Q: What does r2SCAN meta-GGA give for CaLa2TiO6 (calcium lanthanum titanium oxide) [R-3]?
A: The elastic modulus c15 is -21.2 GPa.

Task: estimate the r2SCAN meta-GGA result for ordered Mg0.5Zn0.5O [I-42d].
Answer: elastic modulus c11 163 GPa, elastic modulus c12 123 GPa, elastic modulus c13 123 GPa, elastic modulus c33 169 GPa, elastic modulus c44 75.8 GPa and elastic modulus c66 75.5 GPa

Task: estimate the r2SCAN+rVV10 result for C12H14N2O6P2Zn [P-1].
Answer: elastic modulus c45 3.1 GPa, elastic modulus c46 -4.6 GPa and elastic modulus c56 -0.1 GPa

Task: estimate the r2SCAN+U+rVV10 result for FeKH4P4O14 [P-1].
Answer: elastic modulus c45 -13.4 GPa, elastic modulus c46 8.5 GPa and elastic modulus c56 7.8 GPa